Computed values

With r2SCAN, we obtain for WFePd6 in P4/mmm a W 5d contribution to N(E_F) in states per eV per W atom of 1.57, a Fe 3d contribution to N(E_F) in states per eV per Fe atom of 0.87 and a Pd 4d contribution to N(E_F) in states per eV per Pd atom of 0.19.

Calculations on tetragonal Pd₉CrTe₂ in P4/mmm with r2SCAN yield a Cr 3d contribution to N(E_F) in states per eV per Cr atom of 1.33, a Pd 4d contribution to N(E_F) in states per eV per Pd atom of 0.64, a Te 5s contribution to N(E_F) in states per eV per Te atom of 0.057 and a Te 5p contribution to N(E_F) in states per eV per Te atom of 0.87.

With r2SCAN, we obtain for TiRuRhIr in Pmmm a Ti 3d contribution to N(E_F) in states per eV per Ti atom of 0.89, a Ru 4d contribution to N(E_F) in states per eV per Ru atom of 1.21, a Rh 4d contribution to N(E_F) in states per eV per Rh atom of 0.68 and an Ir 5d contribution to N(E_F) in states per eV per Ir atom of 0.72.

Calculations on rhombohedral ZnV₂C in R3m with r2SCAN yield a V 3d contribution to N(E_F) in states per eV per V atom of 0.79, a Zn 3d contribution to N(E_F) in states per eV per Zn atom of 0.012 and a C 2p contribution to N(E_F) in states per eV per C atom of 0.018.